Calculated properties

formula	symmetry	theory	remark	result
MnPt3	P63/mmc	DFT (r2SCAN)	-	cell volume V 239.4 Å³; number of atoms in the cell 16
CrIr3	Pm-3m, No. 221	DFT (r2SCAN)	-	volume of the unit cell 55.12 Å³; number of atoms in the cell 4; volume per atom 13.78 Å³
rock-salt lanthanum monotelluride	Fm-3m, No. 225	DFT (r2SCAN)	-	volume of the conventional unit cell (8 atoms) 273.2 Å³; volume per atom 34.15 Å³
Y2TiTe4	C2/m, No. 12	r2SCAN+rVV10	-	unit cell volume (Z = 2) 431.1 Å³
Ba2ZnF6	I4/mmm, No. 139	DFT (r2SCAN)	-	cell volume (18 atoms) 271.3 Å³
Si3B4	Cmcm, No. 63	DFT (r2SCAN)	-	unit cell volume (Z = 4) 333.8 Å³; volume per atom 11.92 Å³
V2Si	I4/mcm, No. 140	optPBE-vdW	-	volume of the unit cell (12 atoms) 160.9 Å³
HfTi2C2	P63/mmc	MACE-MPA-0 (machine-learned potential)	-	unit-cell volume 136.1 Å³; number of formula units Z 2
Li2Ni3O3F2	I4/mmm, No. 139	PBE+U	-	volume of the conventional unit cell 181.4 Å³; number of formula units Z 2
La2Ni7As4	Pmn21	DFT (PBE)	-	cell volume V (Z = 2) 405.3 Å³
AgAuIn4	Ama2	DFT (PBEsol)	-	unit cell volume (48 atoms) 1070 Å³
BaSrAu4	C2/m, No. 12	HISS	-	unit cell volume 329.3 Å³; number of formula units Z 2
Pb2GeBeTe4	Cmmm, No. 65	PET-OMat-S (machine-learned potential)	-	unit cell volume (16 atoms) 501.9 Å³
Cr5Si3	I4/mcm	LAK	-	volume of the unit cell 412.2 Å³; number of atoms in the cell 32
TaNb5Cd4	Cmmm, No. 65	PET-MAD-S 1.6 (machine-learned potential)	-	unit cell volume 385.5 Å³; number of formula units Z 2
NbTi	Pm-3m, No. 221	DFT (PBE)	-	unit cell volume 35.16 Å³; number of atoms in the cell 2; volume per atom 17.58 Å³
V2RuB2	P4/mbm, No. 127	DFT (r2SCAN)	-	unit cell volume 99.40 Å³; number of atoms in the cell 10; volume per atom 9.940 Å³
BaSiAs2O8	C2/m, No. 12	DFT (r2SCAN)	-	cell volume 322.1 Å³; number of atoms in the cell 24
MgPtSi	Pnma, No. 62	DFT (r2SCAN)	-	volume of the conventional unit cell (12 atoms) 192.0 Å³
Nb5Zn	Cmmm, No. 65	MACE-MPA-0 (machine-learned potential)	-	unit cell volume 209.3 Å³; number of atoms in the cell 12
TiCo4Au	F-43m, No. 216	DFT (r2SCAN)	doubtful	cell volume V 304.8 Å³; number of formula units Z 4; volume per atom 12.70 Å³
Al5N2P3	R3m	optB88-vdW	-	volume of the unit cell (hexagonal axes) 491.0 Å³; number of formula units Z 3
rhombohedral caesium germanium chloride	-	HSEsol	-	unit cell volume (hexagonal axes) 467.6 Å³; number of atoms in the cell 15; volume per atom 31.17 Å³
Hf4PbGeAs6	I-42m, No. 121	PET-OMat-S (machine-learned potential)	-	unit cell volume 481.7 Å³; number of atoms in the cell 24